Simulation summary

When ZnAlSbO (P4/nmm) is calculated with r2SCAN meta-GGA, the unit cell volume is 131.3 Å³ and the number of formula units Z is 2.